DFT results

| formula | space group | case | theory | remark | surface formation energy [J/m²] |
|---|---|---|---|---|---|
| (103) Ni$_{4}$Sn surface | Imma | - | DFT-r2SCAN | - | 1.8 |
| (211) MnGa$_{4}$ surface | Im$\bar{3}$m | - | DFT-r2SCAN | - | 1.1 |
| (110) K$_{2}$CuAs surface | Cmcm | - | r²SCAN+rVV10 | - | 0.5 |
| (411) Th$_{3}$Ni$_{3}$Sb$_{4}$ surface | I$\bar{4}$3d | non-spin-polarized | r²SCAN+rVV10 | may be polar | 1.7 |